When Zn₂Pd₂MgBa (P3̄m1) (+1% biaxial strain in the (11-20) plane, other dimensions held) is calculated with hybrid DFT (HSE06), the lowest optical phonon at the zone centre (negative if imaginary) is 54.30 cm⁻¹.
When NaScSSe (P3m1) is calculated with PET-OMat-S (machine-learned potential), the lowest optical phonon at the zone centre (negative if imaginary) is 100.3 cm⁻¹.
When Zn₃Cd₃SeTe₅ (P3m1) (at 1 GPa) is calculated with DFT-PBEsol, the lowest optical phonon at the zone centre (negative if imaginary) is 19.07 cm⁻¹.
We ran DFT-PBEsol on ZnZrSc₂ (P4/mmm) and found that its lowest optical phonon at the zone centre (negative if imaginary) is 123.8 cm⁻¹, its resistivity from phonons at 300 K (in the basal plane) is 63.24 μΩ cm, its resistivity from phonons at 300 K (along c) is 84.05 μΩ cm, its electron-phonon coupling constant λ is 0.798 and its electrons' mean free path at 300 K is 2.417 nm.
When La₂Br₄ICl (Amm2) (at 1 GPa) is calculated with DFT (r2SCAN), the lowest optical phonon at the zone centre (negative if imaginary) is 52.85 cm⁻¹, the mean electronic relative permittivity is 4.256 and the long-wavelength refractive index (mean over directions) is 2.063.
When rock-salt barium oxide (Fm3̄m) (+0.5% biaxial strain in the (110) plane) is calculated with DFT-PBEsol, the lowest optical phonon at the zone centre (negative if imaginary) is 78.31 cm⁻¹.
We ran DFT (r2SCAN) on Mg2CdZnO4 (I-42m) and found that its lowest optical phonon at the zone centre (negative if imaginary) is 130.2 cm⁻¹, its mean electronic relative permittivity is 3.686 and its long-wavelength refractive index (mean over directions) is 1.920.
We ran rVV10 on Cd₄SnSe₄Te (R3m) and found that its lowest optical phonon at the zone centre (negative if imaginary) is 34.16 cm⁻¹.